Calculated properties

chalcopyrite BeGeAs<sub>2</sub> by r2SCAN -> −ΔE for reaction with Mg(s) 1.06 eV per Mg atom, first-step magnesium uptake by weight of starting material 21.0 %
monoclinic Er<sub>6</sub>Al<sub>2</sub>Ge<sub>7</sub> [C2/m, no. 12] by r2SCAN (remark: the crystal is unstable) -> −ΔE for reaction with Mg(s) 0.52 eV per Mg atom